Computed values

r2SCAN meta-GGA predicts that Sc6AsSe3S2 in No. 12 has an interband ε2 (0.5 eV) of 41, an interband ε2 (0.75 eV) of 12, an interband ε2 (1 eV) of 13, an interband ε2 (1.25 eV) of 19, an interband ε2 (1.5 eV) of 8.6 and an interband ε2 (2 eV) of 4.0.

r2SCAN meta-GGA gives Bi4Pd6O19 in No. 197 an interband ε2 (3 eV) of 10 and an interband ε2 (5 eV) of 8.1.

r2SCAN meta-GGA gives LaRu2B2 in No. 139 an interband ε2 (0.5 eV) of 13, an interband ε2 (0.75 eV) of 8.6, an interband ε2 (1 eV) of 6.4, an interband ε2 (1.25 eV) of 8.6, an interband ε2 (1.5 eV) of 11 and an interband ε2 (2 eV) of 13.

r2SCAN meta-GGA predicts that La3BiO2 in No. 139 has an interband ε2 (3 eV) of 14 and an interband ε2 (5 eV) of 4.2.

r²SCAN+rVV10 gives InSn5Se6 in No. 12 an interband ε2 (0.5 eV) of 35, an interband ε2 (0.75 eV) of 21, an interband ε2 (1 eV) of 14, an interband ε2 (1.25 eV) of 19, an interband ε2 (1.5 eV) of 23 and an interband ε2 (2 eV) of 32.

r2SCAN meta-GGA gives ScZr2Al in No. 63 an interband ε2 (3 eV) of 16 and an interband ε2 (5 eV) of 6.4.

r2SCAN meta-GGA gives Ca2MgSn9 in No. 123 an interband ε2 (3 eV) of 7.7 and an interband ε2 (5 eV) of 3.9.

r2SCAN meta-GGA predicts that TcBe8Al3 in No. 156 has an interband ε2 (0.5 eV) of 61, an interband ε2 (0.75 eV) of 45, an interband ε2 (1 eV) of 41, an interband ε2 (1.25 eV) of 38, an interband ε2 (1.5 eV) of 25 and an interband ε2 (2 eV) of 23.

r2SCAN meta-GGA predicts that Pt2GaSb in No. 187 has an interband ε2 (3 eV) of 9.9 and an interband ε2 (5 eV) of 9.5.

r2SCAN meta-GGA predicts that Sr5Zn5Ga2 in C2/m has an interband ε2 (0.5 eV) of 63, an interband ε2 (0.75 eV) of 38, an interband ε2 (1 eV) of 30, an interband ε2 (1.25 eV) of 22, an interband ε2 (1.5 eV) of 18 and an interband ε2 (2 eV) of 8.9.

r2SCAN meta-GGA gives Y2Rh3ZnGa4 in P-4m2 an interband ε2 (0.5 eV) of 89, an interband ε2 (0.75 eV) of 57, an interband ε2 (1 eV) of 33, an interband ε2 (1.25 eV) of 28, an interband ε2 (1.5 eV) of 19 and an interband ε2 (2 eV) of 11.

r2SCAN meta-GGA gives BaAu3As in No. 107 an interband ε2 (0.5 eV) of 23, an interband ε2 (0.75 eV) of 12, an interband ε2 (1 eV) of 12, an interband ε2 (1.25 eV) of 19, an interband ε2 (1.5 eV) of 21 and an interband ε2 (2 eV) of 16.